Q: What does r2SCAN+rVV10 with HSE06 band edges give for Ge$_2$As$_2$Te$_5$(0001) [P-3m1] on top of SrF$_2$(111) [Fm-3m]?
A: The valence band discontinuity ΔE$_v$ (positive if higher in Ge$_2$As$_2$Te$_5$) is 4.64 eV and the conduction band discontinuity ΔE$_c$ (positive if higher in Ge$_2$As$_2$Te$_5$) is -3.98 eV.

Q: What does r2SCAN meta-GGA give for Ni4Pt5Zn [P4/mmm]?
A: The bulk modulus K is 222 GPa.

Q: What does r2SCAN shifted to the HSE06 gap give for ZnMoN$_2$ [P6$_3$/mmc]?
A: The n$_{⊥c}$ (λ = 589 nm) is 4.21 and the n (E ∥ c, λ = 589 nm) is 3.25.

Task: estimate the r2SCAN meta-GGA result for Zr$_2$PtGe$_2$ [P4/mbm].
Answer: calculated band gap with SOC 0.00 eV

Task: estimate the r2SCAN+rVV10 result for Ba4PdTeI2 [P2/m].
Answer: calculated E$_g$ 0.00 eV

Q: What does r2SCAN meta-GGA give for Ti$_2$NiPd$_6$ [Fmmm]?
A: The resistivity–mean free path product along the worst axis is 23.3 ×10⁻¹⁶ Ω m².

Q: What does r2SCAN+rVV10 give for SrLuMgGa2S6F [P312]?
A: The net spin moment is 0.00 μB per atom.

Q: What does HSE06 hybrid DFT give for LaNiGa [C2/m]?
A: The calculated E$_g$ is 0.00 eV.

Q: What does r2SCAN meta-GGA give for MnAmS$_3$ [Pnma]?
A: The resistivity–mean free path product along the worst axis is 63.2 ×10⁻¹⁶ Ω m² and the current spin polarisation P is 100 %.

Task: estimate the r2SCAN meta-GGA result for TiMo4 [R-3m].
Answer: elastic constant C$_{11}$ 363 GPa, elastic constant C$_{12}$ 168 GPa, elastic constant C$_{13}$ 187 GPa, elastic constant C$_{33}$ 332 GPa, elastic constant C$_{44}$ 121 GPa and elastic constant C$_{14}$ 24.8 GPa

Q: What does r2SCAN+rVV10 give for Cu(HSeO$_3$)$_2$ [P2$_1$/c]?
A: The copper phonon band centre is 206 cm-1, the hydrogen phonon band centre is 1590 cm-1, the selenium phonon band centre is 242 cm-1 and the oxygen phonon band centre is 437 cm-1.

Q: What does r2SCAN + SOC give for Ag$_4$SiO$_4$ [P4$_2$/n]?
A: The energy separation of the spin-split valence bands is 0.00 meV, the valence-band spin-splitting strength α$_v$ is 0.00 eV Å, the spin splitting of the conduction band is 0.00 meV and the conduction-band spin-splitting coefficient α is 0.00 eV Å.